Simulation summary

Calculations on wurtsalt ZnZrN$_2$ with PBEsol, with HSE06's band energies yield a relative contribution of acoustic modes to the resistivity of holes, to the nearest 5% of 10 %, a τ$_m$ (holes) of 40 fs, a hole mobility μ$_h$ along the tetragonal, trigonal or hexagonal c axis of 50 cm²/Vs, a mobility of holes along the most favourable axis, computed using full matrix elements of 140 cm²/Vs, an absolute value of the Seebeck coefficient S at p = 10¹⁸ cm⁻³ (p-type, same model) of 440 μV K⁻¹ and a HSE06 valence-band density-of-states mass of 0.84 m_e.